Task: estimate the r²SCAN+rVV10 result for PdSe6Br2 (space group P-1) (absolute temperature 600 K).
Answer: frequency below which heat is carried in 100 nm grains (50%) 33 cm-1 and frequency below which heat is carried in 100 nm grains (90%) 100 cm-1

Q: What does r²SCAN+rVV10 give for Rb3NaTh2S6 (rubidium sodium thorium sulfide) (space group C2/m) (absolute temperature 600 K)?
A: The frequency below which heat is carried in 100 nm grains (50%) is 41 cm-1 and the frequency below which heat is carried in 100 nm grains (90%) is 93 cm-1.

Task: estimate the r²SCAN+rVV10 result for BaCa2Bi2 intermetallic (space group P-3m1) (absolute temperature 300 K).
Answer: frequency below which heat is carried in 100 nm grains (50%) 44 cm-1 and frequency below which heat is carried in 100 nm grains (90%) 69 cm-1

Task: estimate the DFT (r2SCAN) result for AgAsSeO6 (space group P312) (absolute temperature 300 K).
Answer: frequency below which heat is carried in 100 nm grains (50%) 188 cm-1 and frequency below which heat is carried in 100 nm grains (90%) 398 cm-1